r2SCAN run on AgAl2 [#164] finished: shear modulus μ = 47.9 GPa, elastic modulus (E) = 124 GPa, Poisson coefficient = 0.29, density ρ = 5.47 g/cm3, bulk modulus (K) = 97.7 GPa, A^U = 0.42
r2SCAN run on FeRh3Ir12 [#123] finished: Fe-projected spin moment magnitude from a calculation with spin-orbit coupling = 3.20 μB
r2SCAN run on bronze-phase titanium(IV) oxide, ε_[010] = +1%, uniaxial finished: E_strained − E_unstrained = 0.932 meV/atom, uniaxial stress σ (positive in tension) = 2.507 GPa
HSE06 run on BiP7 [#198] finished: theoretical direct gap Eg^dir = 2.11 eV, theoretical band-gap energy (incl. SOC) = 1.82 eV
PBEsol run on HfRhGe [P-62m], (10-10) surface, 17.0 Å film finished: surface energy γ = 2.49 J/m2
r2SCAN run on Ba2CaRuO6 [#225] finished: unscreened Drude plasma energy = 1.33 eV, first (lowest) plasmon energy = 0.69 eV, width of the transparent region above the plasmon frequency = 0.85 eV, absorptance averaged over the solar spectrum in the opaque limit = 78 %, visible light transmittance of a 10 nm film = 61 %, absorptive part ε2 of the interband dielectric function averaged from 800 to 2500 nm = 0.44
r2SCAN run on ThRh2Si2 [#139] finished: volume = 17.1 A^3/atom
r2SCAN run on Co3ZnN [#221] finished: density ρ = 8.27 g/cm3, cohesive energy Ec = 4.14 eV/atom, D(EF) = 0.497 per eV per atom
r2SCAN run on Nb3Au [#65] finished: mean atoms-in-molecules (AIM) basin volume for Nb = 17.0 Å³, mean atoms-in-molecules (AIM) basin volume for Au = 19.9 Å³
SevenNet-0 (machine-learned potential) run on Ba2NiN2 [I4/mmm] finished: volume = 22.1 A^3/atom
HSE06 run on TlAg3F7 [#8] finished: largest unsigned sphere-projected magnetic moment among silver sites = 0.32 μB, largest unsigned sphere-projected magnetic moment among fluorine sites = 0.13 μB
HSE06 run on WMo8 [#139], (100)-oriented surface, t_film = 9.4 Å finished: density of states within about 0.2 eV of the Fermi energy = 0.686 states/eV per atom
r2SCAN+rVV10 with HSE06 band edges run on tungsten(IV) sulfide [#187], point defect V_W, Wyckoff position 2h (1/3, 2/3, 0.32), at the chemical potential limit that most favours the defect (remark: further charges may be stable) finished: defect formation energy at the valence band maximum (q = +1) = 4.25 eV, defect formation energy at the valence band maximum (q = 0) = 4.15 eV, defect formation energy at the valence band maximum (q = -1) = 4.61 eV, defect formation energy at the valence band maximum (q = -2) = 5.63 eV
r2SCAN run on Ca4RhAu [#15] finished: imaginary part of the dielectric constant due to interband transitions at 0.5 eV = 60, imaginary part of the dielectric constant due to interband transitions at 0.75 eV = 41, imaginary part of the dielectric constant due to interband transitions at 1 eV = 30, imaginary part of the dielectric constant due to interband transitions at 1.25 eV = 25, imaginary part of the dielectric constant due to interband transitions at 1.5 eV = 19, imaginary part of the dielectric constant due to interband transitions at 2 eV = 10
r2SCAN run on HoPd2Ge2 [#139] finished: Ge NQCC (absolute value) = 19.0 MHz, frequency of the uppermost Ge NQR line = 3.17 MHz
r2SCAN run on Mo2RhPd [#123] finished: ρλ along the worst axis = 12.6 ×10⁻¹⁶ Ω m²
r2SCAN run on PuRuB2 [#62] finished: bulk modulus K = 195 GPa
r2SCAN+rVV10 run on TlRe3Se4Cl2 [#2] finished: vibrational free energy F_vib at T = 50 K = 31 meV/atom, vibrational free energy F_vib at T = 100 K = 26 meV/atom, vibrational free energy F_vib at T = 200 K = 5 meV/atom, vibrational free energy F_vib at T = 298 K = -27 meV/atom, vibrational free energy F_vib at T = 600 K = -166 meV/atom, vibrational free energy F_vib at T = 1000 K = -410 meV/atom
r2SCAN run on Sc4Pd3Cu [P4/mmm] finished: σ_abs/V for a small spherical nanoparticle in water at λ = 400–700 nm = 31 μm²/μm³, σ_abs/V for a small spherical nanoparticle in water at λ = 700–1350 nm = 5.9 μm²/μm³
r2SCAN+rVV10 run on C25H27N3O4 [#1] finished: bulk/shear modulus ratio = 3.27, P-wave velocity VP = 3.43 km/s, sound velocity vT (shear mode) = 1.60 km/s, average sound velocity = 1.80 km/s, Debye temp. = 257 K, theoretical minimum κL = 0.84 W m-1 K-1
r2SCAN run on Cu2Zn0.5Mg0.5SiSe4 [#31], randomly mixed alloy finished: mixing energy = 1.5 meV/atom, alloy interaction parameter = 0.048 eV per shared site, density ρ = 4.97 g/cm3, relative volume deviation from Vegard's law = 0.0 %
r2SCAN run on Y3Pt2Ga7 [#65] finished: per-atom electron population of the occupied Y(4d) states = 2.1, occupied Y 4d band centre relative to EF = -2.53 eV, per-atom electron population of the occupied Pt(5d) states = 8.9, occupied Pt 5d band centre relative to EF = -4.04 eV, per-atom electron population of the occupied Ga(4s) states = 1.1, occupied Ga 4s band centre relative to EF = -6.72 eV
r2SCAN run on In5Ga7 [P1] finished: shortest Ga–Ga distance = 2.58 Å, minimum In–Ga interatomic distance = 2.82 Å
r2SCAN run on TiPd2Cu [Pmmn] finished: electronic DOS at the Fermi energy = 0.49 per eV per atom
r2SCAN run on SrPd2GaAl [P4/nmm] finished: color coordinate L* = 87, a* coordinate in CIELAB color space = -1, b* value = 5, C*ab = 5
GW (G₀W₀@HSE06) run on tetragonal calcium titanium trioxide perovskite, ε_[110] = -0.75%, uniaxial finished: theoretical Eg^dir = 4.433 eV; vs experimental value: unstrained CaTiO3 (orthorhombic perovskite, Pnma): smallest direct gap = 3.5 eV (Gamma-Gamma, approximate)
AFQMC on cohesion (against r2SCAN) run on LiSi2N3 [Cmc21] finished: change in cohesive energy on going from DFT to auxiliary-field QMC = 0.08 eV/atom
LDA run on YZrB4 [#191] finished: bulk modulus K = 219 GPa
r2SCAN+rVV10 shifted to the HSE06 gap run on Rb3LuCl6 [R-3] finished: refractive index perpendicular to the c axis at 589 nm = 1.63, refractive index nc at 589 nm = 1.62
r2SCAN run on Ag2Ga3 [#43] finished: EFG tensor eigenvalue Vzz for Ag = 3.12 ×10²¹ V/m², asymmetry parameter of the electric field gradient at Ag = 0.79
r2SCAN run on TiTaS3 [#11] finished: bulk modulus K = 90 GPa
r2SCAN run on Co2Al2Si [#164] finished: density ρ = 5.26 g/cm3, energy above the convex hull of competing phases = 31 meV/atom, cohesive energy Ec = 4.71 eV/atom, D(EF) = 0.59 per eV per atom